DFT results

Crystal; Symmetry; Functional; Result
Br2F2PbSr; P4mm; r²SCAN; "electron density-of-states effective mass 0.44 m_e; effective conduction band density of states (300 K) 7.3e+18 cm^-3; energy difference between the first and second conduction bands 2.46 eV; hole mass 2.5 m_e; effective hole mass for density of states calculations 6.6 m_e; hole effective density of states (Nv) at 300 K 4.3e+20 cm^-3"
BrCs3H2; P-3m1; r2SCAN+rVV10; "electron density-of-states effective mass 0.52 m_e; effective conduction band density of states (300 K) 9.3e+18 cm^-3; energy difference between the first and second conduction bands 1.30 eV; hole mass 2.1 m_e; effective hole mass for density of states calculations 4.0 m_e; hole effective density of states (Nv) at 300 K 2e+20 cm^-3"
LaCoF5; C2/c; r2SCAN+U; "electron density-of-states effective mass 23 m_e; effective conduction band density of states (300 K) 2.9e+21 cm^-3; CB1–CB2 separation within the CBM spin channel 0.81 eV; effective hole mass for density of states calculations 25 m_e; hole effective density of states (Nv) at 300 K 3.1e+21 cm^-3; energy separation to the next valence band of the same spin 0.15 eV"
SrSO4 (strontium sulfate); P2_1/c; r²SCAN; "electron density-of-states effective mass 0.49 m_e; effective conduction band density of states (300 K) 8.6e+18 cm^-3; energy difference between the first and second conduction bands 1.12 eV; hole mass 8.2 m_e; effective hole mass for density of states calculations 13 m_e; hole effective density of states (Nv) at 300 K 1.2e+21 cm^-3"
Rb2S5Si2; C2/c; r2SCAN+rVV10; "electron density-of-states effective mass 1.4 m_e; effective conduction band density of states (300 K) 4e+19 cm^-3; energy difference between the first and second conduction bands 0.02 eV; hole mass 4.7 m_e; effective hole mass for density of states calculations 7.2 m_e; hole effective density of states (Nv) at 300 K 4.8e+20 cm^-3"
La2N2S2Zr; I4/mmm; r²SCAN; "electron density-of-states effective mass 0.92 m_e; effective conduction band density of states (300 K) 2.2e+19 cm^-3; energy difference between the first and second conduction bands 0.10 eV; hole mass 0.46 m_e; effective hole mass for density of states calculations 1.1 m_e; hole effective density of states (Nv) at 300 K 2.9e+19 cm^-3"
Rb2MnZr2Se6; C2/m; r2SCAN+rVV10; "electron density-of-states effective mass 2.3 m_e; effective conduction band density of states (300 K) 8.5e+19 cm^-3; CB1–CB2 separation within the CBM spin channel 0.00 eV; hole mass 2.8 m_e; effective hole mass for density of states calculations 6.6 m_e; hole effective density of states (Nv) at 300 K 4.3e+20 cm^-3"
CsInBr3; P-1; r2SCAN+rVV10; "electron density-of-states effective mass 1.9 m_e; effective conduction band density of states (300 K) 6.7e+19 cm^-3; energy difference between the first and second conduction bands 1.15 eV; hole mass 2.3 m_e; effective hole mass for density of states calculations 4.8 m_e; hole effective density of states (Nv) at 300 K 2.7e+20 cm^-3"
LiNp2Te6Tl3; C2/m; r2SCAN+rVV10; "electron density-of-states effective mass 13 m_e; effective conduction band density of states (300 K) 1.1e+21 cm^-3; CB1–CB2 separation within the CBM spin channel 0.00 eV; hole mass 1.0 m_e; effective hole mass for density of states calculations 1.4 m_e; hole effective density of states (Nv) at 300 K 4e+19 cm^-3"
Ba2O4V; P2_1/c; r2SCAN+U; "electron density-of-states effective mass 5.9 m_e; effective conduction band density of states (300 K) 3.6e+20 cm^-3; CB1–CB2 separation within the CBM spin channel 0.00 eV; energy of the opposite-spin conduction band minimum above the CBM 0.59 eV; hole mass 20 m_e; effective hole mass for density of states calculations 13 m_e"
K3LuP2; Ibam; r2SCAN+rVV10; "electron density-of-states effective mass 0.41 m_e; effective conduction band density of states (300 K) 6.7e+18 cm^-3; energy difference between the first and second conduction bands 0.71 eV; hole mass 1.2 m_e; effective hole mass for density of states calculations 2.0 m_e; hole effective density of states (Nv) at 300 K 6.8e+19 cm^-3"
KTl4F5; I4/m; r²SCAN; "electron density-of-states effective mass 0.67 m_e; effective conduction band density of states (300 K) 1.4e+19 cm^-3; energy difference between the first and second conduction bands 1.21 eV; hole mass 1.4 m_e; effective hole mass for density of states calculations 6.5 m_e; hole effective density of states (Nv) at 300 K 4.2e+20 cm^-3"
C6H7O3F; P1; r2SCAN+rVV10; "electron density-of-states effective mass 3.2 m_e; effective conduction band density of states (300 K) 1.5e+20 cm^-3; energy difference between the first and second conduction bands 0.98 eV; hole mass 10 m_e; effective hole mass for density of states calculations 12 m_e; hole effective density of states (Nv) at 300 K 1.1e+21 cm^-3"
Na3PaS6Sr2; C2/m; r2SCAN+rVV10; "electron density-of-states effective mass 21 m_e; effective conduction band density of states (300 K) 2.4e+21 cm^-3; energy difference between the first and second conduction bands 0.15 eV; hole mass 1.8 m_e; effective hole mass for density of states calculations 4.6 m_e; hole effective density of states (Nv) at 300 K 2.5e+20 cm^-3"
Br6RbTiV; C2/c; r2SCAN+U+rVV10; "electron density-of-states effective mass 10 m_e; effective conduction band density of states (300 K) 8e+20 cm^-3; CB1–CB2 separation within the CBM spin channel 0.00 eV; energy of the opposite-spin conduction band minimum above the CBM 0.72 eV; hole mass 29 m_e; effective hole mass for density of states calculations 14 m_e"
Ca2Cl6NaTl; R3; r2SCAN+rVV10; "electron density-of-states effective mass 0.97 m_e; effective conduction band density of states (300 K) 2.4e+19 cm^-3; energy difference between the first and second conduction bands 1.28 eV; hole mass 3.8 m_e; effective hole mass for density of states calculations 5.4 m_e; hole effective density of states (Nv) at 300 K 3.2e+20 cm^-3"
Cs2NaInI6; Fm-3m; r2SCAN+rVV10; "electron density-of-states effective mass 0.27 m_e; effective conduction band density of states (300 K) 3.4e+18 cm^-3; energy difference between the first and second conduction bands 3.40 eV; hole mass 1.3 m_e; effective hole mass for density of states calculations 5.0 m_e; hole effective density of states (Nv) at 300 K 2.8e+20 cm^-3"
Cs2F6Pd; Fm-3m; r²SCAN; "electron density-of-states effective mass 8.4 m_e; effective conduction band density of states (300 K) 6.1e+20 cm^-3; energy difference between the first and second conduction bands 0.09 eV; hole mass 19 m_e; effective hole mass for density of states calculations 24 m_e; hole effective density of states (Nv) at 300 K 3e+21 cm^-3"
Gd3O4Cl; Cmcm; r²SCAN; "electron density-of-states effective mass 0.68 m_e; effective conduction band density of states (300 K) 1.4e+19 cm^-3; CB1–CB2 separation within the CBM spin channel 0.28 eV; hole mass 3.3 m_e; effective hole mass for density of states calculations 3.4 m_e; hole effective density of states (Nv) at 300 K 1.5e+20 cm^-3"
MgRb2S4Sn; I-4; r2SCAN+rVV10; "electron density-of-states effective mass 0.44 m_e; effective conduction band density of states (300 K) 7.4e+18 cm^-3; energy difference between the first and second conduction bands 1.56 eV; hole mass 1.6 m_e; effective hole mass for density of states calculations 1.5 m_e; hole effective density of states (Nv) at 300 K 4.8e+19 cm^-3"
Bi2O6Ra; P-31m; r²SCAN; "electron density-of-states effective mass 0.43 m_e; effective conduction band density of states (300 K) 7e+18 cm^-3; energy difference between the first and second conduction bands 2.09 eV; hole mass 3.1 m_e; effective hole mass for density of states calculations 11 m_e; hole effective density of states (Nv) at 300 K 9.5e+20 cm^-3"
H3KMgN2; Pnma; r²SCAN; "electron density-of-states effective mass 0.42 m_e; effective conduction band density of states (300 K) 6.9e+18 cm^-3; energy difference between the first and second conduction bands 1.19 eV; hole mass 1.9 m_e; effective hole mass for density of states calculations 5.8 m_e; hole effective density of states (Nv) at 300 K 3.5e+20 cm^-3"
IrSbAs; P21/c; r²SCAN; "electron density-of-states effective mass 1.2 m_e; effective conduction band density of states (300 K) 3.1e+19 cm^-3; energy difference between the first and second conduction bands 0.00 eV; hole mass 0.39 m_e; effective hole mass for density of states calculations 1.3 m_e; hole effective density of states (Nv) at 300 K 3.7e+19 cm^-3"
Cs2RbSb2Br9; P-3m1; r2SCAN+rVV10; "electron density-of-states effective mass 0.66 m_e; effective conduction band density of states (300 K) 1.4e+19 cm^-3; energy difference between the first and second conduction bands 0.28 eV; hole mass 0.94 m_e; effective hole mass for density of states calculations 2.2 m_e; hole effective density of states (Nv) at 300 K 8.1e+19 cm^-3"
C5H5N9; P-1; r2SCAN+rVV10; "electron density-of-states effective mass 5.0 m_e; effective conduction band density of states (300 K) 2.8e+20 cm^-3; energy difference between the first and second conduction bands 0.02 eV; hole mass 9.4 m_e; effective hole mass for density of states calculations 11 m_e; hole effective density of states (Nv) at 300 K 9.6e+20 cm^-3"
H10N2O6P2; Pccn; r2SCAN+rVV10; "electron density-of-states effective mass 1.0 m_e; effective conduction band density of states (300 K) 2.7e+19 cm^-3; energy difference between the first and second conduction bands 0.49 eV; hole mass 5.1 m_e; effective hole mass for density of states calculations 8.3 m_e; hole effective density of states (Nv) at 300 K 6e+20 cm^-3"
KAg2YBr6; R3; r2SCAN+rVV10; "electron density-of-states effective mass 0.37 m_e; effective conduction band density of states (300 K) 5.7e+18 cm^-3; energy difference between the first and second conduction bands 0.89 eV; hole mass 1.3 m_e; effective hole mass for density of states calculations 6.4 m_e; hole effective density of states (Nv) at 300 K 4e+20 cm^-3"
delta′-strontium metasilicate; P2_1/c; r²SCAN; "electron density-of-states effective mass 0.44 m_e; effective conduction band density of states (300 K) 7.3e+18 cm^-3; energy difference between the first and second conduction bands 1.01 eV; hole mass 9.4 m_e; effective hole mass for density of states calculations 11 m_e; hole effective density of states (Nv) at 300 K 9.1e+20 cm^-3"
O9Sr4V2; P-3c1; r²SCAN; "electron density-of-states effective mass 19 m_e; effective conduction band density of states (300 K) 2.1e+21 cm^-3; energy difference between the first and second conduction bands 0.00 eV; hole mass 26 m_e; effective hole mass for density of states calculations 19 m_e; hole effective density of states (Nv) at 300 K 2.1e+21 cm^-3"
ordered Cs1.5Rb0.5ZnGe; Pm; r²SCAN; "electron density-of-states effective mass 0.71 m_e; effective conduction band density of states (300 K) 1.5e+19 cm^-3; energy difference between the first and second conduction bands 0.22 eV; hole mass 0.99 m_e; effective hole mass for density of states calculations 1.1 m_e; hole effective density of states (Nv) at 300 K 2.9e+19 cm^-3"
C13H21NO2; P-1; r2SCAN+rVV10; "electron density-of-states effective mass 5.2 m_e; effective conduction band density of states (300 K) 3e+20 cm^-3; energy difference between the first and second conduction bands 0.01 eV; hole mass 9.9 m_e; effective hole mass for density of states calculations 7.7 m_e; hole effective density of states (Nv) at 300 K 5.4e+20 cm^-3"
B6Ba8N12Sr; Pm-3m; r²SCAN; "electron density-of-states effective mass 0.48 m_e; effective conduction band density of states (300 K) 8.4e+18 cm^-3; energy difference between the first and second conduction bands 0.01 eV; hole mass 1.2 m_e; effective hole mass for density of states calculations 4.1 m_e; hole effective density of states (Nv) at 300 K 2.1e+20 cm^-3"